Computed values

HISS run on Ta2NbGe3C6 (space group P3m1) finished: cell volume V (Z = 1) = 154.7 Å³
PBEsol run on cubic Dy4Pt4BiSb3 (space group P-43m, No. 215) finished: unit cell volume = 283.2 Å³, number of formula units Z = 1
GFN1-xTB (tight binding) run on rhombohedral ordered Ge0.1Sn0.9 (space group R3m, No. 160) finished: unit cell volume (hexagonal axes, 30 atoms) = 994.1 Å³
LDA run on monoclinic TiSnSSe3 (space group Pm, No. 6) finished: volume of the conventional unit cell (6 atoms) = 133.9 Å³
PBEsol run on orthorhombic Ca4Au4As3P (space group Fmm2, No. 42) finished: unit cell volume = 1045 Å³, number of formula units Z = 4
MACE-MPA-0 (machine-learned potential) run on orthorhombic FeCo5 (space group Cmmm, No. 65) finished: volume of the conventional unit cell = 133.6 Å³, number of atoms in the cell = 12
PBEsol+D3(BJ) run on rhombohedral ordered Ga0.5Al1.5O3 (space group R3, No. 146) finished: conventional cell volume (hexagonal axes) = 264.0 Å³, number of atoms in the cell = 30
rigid-ion Morse (force field) run on monoclinic MgTiO3 (space group C2/m, No. 12) (remark: doubtful: it relaxed to a cell whose proportions differ from the given one's by over 8%) finished: unit cell volume (Z = 4) = 231.0 Å³
r2SCAN run on NbMo2Pt2Ga6 (space group Cm) finished: unit cell volume = 340.3 Å³, number of formula units Z = 2
r2SCAN run on cubic CaNi3O4 (space group Pm-3n, No. 223) finished: volume of the conventional unit cell = 158.2 Å³, number of formula units Z = 2, volume per atom = 9.888 Å³
r²SCAN+rVV10 run on HfRu2Ir2Ga3 (space group P-4m2) finished: cell volume V = 114.4 Å³, number of atoms in the cell = 8
MACE-MPA-0 (machine-learned potential) run on 10H-ZnS finished: volume of the unit cell (20 atoms) = 404.4 Å³
r2SCAN run on hexagonal Co2Ge (space group P-62m, No. 189) finished: conventional cell volume = 104.7 Å³, number of atoms in the cell = 9, volume per atom = 11.64 Å³
PBEsol run on hexagonal TiRuP (space group P-62m, No. 189) finished: unit cell volume (9 atoms) = 120.8 Å³
Stillinger-Weber (force field) run on HgCdSTe (space group R3m) finished: cell volume (hexagonal axes) = 349.4 Å³, number of formula units Z = 3, volume per atom = 29.11 Å³
MACE-MPA-0 (machine-learned potential) run on tetragonal AgInCr2O8 (space group I-4, No. 82) finished: cell volume = 296.2 Å³, number of atoms in the cell = 24